{"compound": "Ca2Li2HfSe5", "space_group": "C2/m, #12", "method": "r2SCAN", "unit cell volume (Z = 2) [Å³]": 453.3}
{"compound": "C5H3AgO3", "space_group": "P21/c, #14", "method": "r²SCAN+rVV10", "unit cell volume (48 atoms) [Å³]": 492.5, "volume per atom [Å³]": 10.26}